{"formula": "Sr7LaTa6V2O24", "sg": "R3, No. 146", "xc": "r2SCAN", "ratio of the second-largest to the largest principal plasma energy": 1, "flat-surface absorptance averaged over the solar spectrum [%]": 71, "luminous transmittance in daylight (200 nm film) [%]": 6, "plasmonic FOM (−Re ε/Im ε) at 555 nm": 0.00, "reflectance (555 nm) [%]": 9, "ΔR between polarizations at 555 nm [points]": 4}